Simulation summary

BaGd<sub>2</sub>NiO<sub>5</sub> (Immm) / r2SCAN+U / unit cell volume (Z = 2) 253.8 Å³
Cd<sub>7</sub>Hg<sub>8</sub>O<sub>16</sub>Pd (C2/m) / DFT (PBEsol) / unit cell volume (64 atoms) 992.0 Å³
CaNi<sub>2</sub>Rh<sub>3</sub> (P6/mmm) / r2SCAN meta-GGA / unit cell volume 92.76 Å³ / number of formula units Z 1
Cl<sub>2</sub>GeY<sub>2</sub> (P-3m1) / r2SCAN+rVV10 / unit cell volume 131.0 Å³ / number of formula units Z 1
CeFN (R-3m) / HSE06 hybrid DFT / unit cell volume (hexagonal axes, 18 atoms) 255.4 Å³
K<sub>2</sub>S<sub>3</sub>Ti (Cmc2<sub>1</sub>) / DFT (PBE) / unit cell volume 654.7 Å³ / number of atoms in the cell 24
Cs2Ca2H2Cl3F (Cmcm) / r2SCAN+SOC / unit cell volume (Z = 4) 1024 Å³ / volume per atom 25.61 Å³
MnNi<sub>7</sub> (P-6m2) / r2SCAN meta-GGA / unit cell volume (8 atoms) 87.33 Å³